At the r2SCAN level, InLiSb4 [#62] (temperature: 300) shows a LTC in the direction of easiest heat flow at 300 K from the phonon Boltzmann equation at the r2SCAN level of 1.96 W/(m·K), a lattice contribution to the thermal conductivity at 300 K (directional average, single isotope per element, r2SCAN + BTE) of 0.96 W/(m·K), a 4ph scattering rate Γ_4ph normalised by the total rate for heat-carrying modes at 300 K (BTE with r2SCAN force constants) of 20.3 %, a r2SCAN BTE mean free path Λ50 at 50% thermal conductivity accumulation at 300 K of 12.5 nm, a lattice contribution to the thermal conductivity along a at 300 K (Boltzmann transport, r2SCAN functional) of 0.53 W/(m·K) and a κph(300 K) parallel to b from the Peierls–Boltzmann equation at the r²SCAN level of 1.96 W/(m·K). At the r2SCAN level, 2H-CoAgO2 [#194] shows a LTC in the direction of easiest heat flow at 300 K from the phonon Boltzmann equation at the r2SCAN level of 93.09 W/(m·K) and a lattice thermal conductivity enhancement on isotopic purification at 300 K (r2SCAN) of 1.6 %. According to r2SCAN, CaMg(AsO4)F [C2/c] has a LTC in the direction of easiest heat flow at 300 K from the phonon Boltzmann equation at the r2SCAN level of 2.79 W/(m·K). At the r2SCAN+rVV10 level, Ag2CdSiTe4 [I-4] shows a LTC in the direction of easiest heat flow at 300 K from the phonon Boltzmann equation at the r2SCAN level of 0.83 W/(m·K).